First-principles data

La8PtSe4S3 [R-3m] | r2SCAN+rVV10 | La 5d partial density of states at the Fermi level per eV per La atom 0.75 | La 4f partial density of states at the Fermi level per eV per La atom 0.13 | Pt 5d partial density of states at the Fermi level per eV per Pt atom 0.12 | Se 4p partial density of states at the Fermi level per eV per Se atom 0.060 | S 3p partial density of states at the Fermi level per eV per S atom 0.042
LaHg2Cd [Fm-3m] | r2SCAN | La 5d partial density of states at the Fermi level per eV per La atom 0.63 | La 4f partial density of states at the Fermi level per eV per La atom 0.18 | Hg 5d partial density of states at the Fermi level per eV per Hg atom 0.013 | Cd 4d partial density of states at the Fermi level per eV per Cd atom 0.006
ZrPdPt4 [Cmcm] | r2SCAN | Zr 4d partial density of states at the Fermi level per eV per Zr atom 0.28 | Pd 4d partial density of states at the Fermi level per eV per Pd atom 0.49 | Pt 5d partial density of states at the Fermi level per eV per Pt atom 0.53
TiV5Mo6 [Immm] | r2SCAN | Ti 3d partial density of states at the Fermi level per eV per Ti atom 1.09 | V 3d partial density of states at the Fermi level per eV per V atom 0.72 | Mo 4d partial density of states at the Fermi level per eV per Mo atom 0.68
Mg2Pd3Sn3 [P6_3/mcm] | r2SCAN | Pd 4d partial density of states at the Fermi level per eV per Pd atom 0.18 | Sn 5s partial density of states at the Fermi level per eV per Sn atom 0.14 | Sn 5p partial density of states at the Fermi level per eV per Sn atom 0.44
Sr2CoRu3Si4 [P-4m2] | r2SCAN | Sr 4d partial density of states at the Fermi level per eV per Sr atom 0.52 | Co 3d partial density of states at the Fermi level per eV per Co atom 0.60 | Ru 4d partial density of states at the Fermi level per eV per Ru atom 0.70 | Si 3p partial density of states at the Fermi level per eV per Si atom 0.31
Nb6VRh [I4/mmm] | r2SCAN | Nb 4d partial density of states at the Fermi level per eV per Nb atom 0.58 | V 3d partial density of states at the Fermi level per eV per V atom 1.12 | Rh 4d partial density of states at the Fermi level per eV per Rh atom 0.31
Sr2Pd3 [Immm] | r2SCAN | Sr 4d partial density of states at the Fermi level per eV per Sr atom 0.29 | Pd 4d partial density of states at the Fermi level per eV per Pd atom 0.18
LaRh2AsP [P4/nmm] | r2SCAN | La 5d partial density of states at the Fermi level per eV per La atom 0.55 | La 4f partial density of states at the Fermi level per eV per La atom 0.11 | Rh 4d partial density of states at the Fermi level per eV per Rh atom 0.59 | As 4s partial density of states at the Fermi level per eV per As atom 0.064 | As 4p partial density of states at the Fermi level per eV per As atom 0.25 | P 3p partial density of states at the Fermi level per eV per P atom 0.44
Y2MnCoSi2 [P-4m2] | r2SCAN | Y 4d partial density of states at the Fermi level per eV per Y atom 0.66 | Mn 3d partial density of states at the Fermi level per eV per Mn atom 0.78 | Co 3d partial density of states at the Fermi level per eV per Co atom 0.43 | Si 3p partial density of states at the Fermi level per eV per Si atom 0.14
LaPd2SnAs [P4/nmm] | r2SCAN | As 4p partial density of states at the Fermi level per eV per As atom 0.45
RhIrAl2 [Fm-3m] | r2SCAN | Rh 4d partial density of states at the Fermi level per eV per Rh atom 0.49 | Ir 5d partial density of states at the Fermi level per eV per Ir atom 0.36 | Al 3p partial density of states at the Fermi level per eV per Al atom 0.11
Sc3RhGa3Si2 [P-62m] | r2SCAN | Sc 3d partial density of states at the Fermi level per eV per Sc atom 0.48 | Rh 4d partial density of states at the Fermi level per eV per Rh atom 0.22 | Ga 4s partial density of states at the Fermi level per eV per Ga atom 0.012 | Ga 4p partial density of states at the Fermi level per eV per Ga atom 0.13 | Si 3p partial density of states at the Fermi level per eV per Si atom 0.068
Mg4Rh2GeSi [P-6m2] | r2SCAN | Rh 4d partial density of states at the Fermi level per eV per Rh atom 0.27 | Ge 4s partial density of states at the Fermi level per eV per Ge atom 0.036 | Ge 4p partial density of states at the Fermi level per eV per Ge atom 0.35 | Si 3p partial density of states at the Fermi level per eV per Si atom 0.34
Ba2Sr8Mg [P4/mmm] | r2SCAN | Ba 5d partial density of states at the Fermi level per eV per Ba atom 0.28 | Sr 4d partial density of states at the Fermi level per eV per Sr atom 0.39
Y4Rh3Ag [P4/mmm] | r2SCAN | Y 4d partial density of states at the Fermi level per eV per Y atom 0.49 | Rh 4d partial density of states at the Fermi level per eV per Rh atom 0.41 | Ag 4d partial density of states at the Fermi level per eV per Ag atom 0.055